| Formula | Space group | Method | Result |
|---|---|---|---|
| hexagonal Y₃N | P6₃22, no. 182 | r2SCAN meta-GGA | total magnetic moment per formula unit 2.2 μB |
| cubic LiTl | Fd-3m, no. 227 | r2SCAN meta-GGA | M_tot per f.u. 0.00 μB |
| monoclinic KB₂F₇ | C2, no. 5 | DFT (PBE) | total spin moment per formula unit 0.00 μB |
| orthorhombic InBr | Cmcm, no. 63 | HSE06+D3 | total magnetic moment per formula unit 0.00 μB |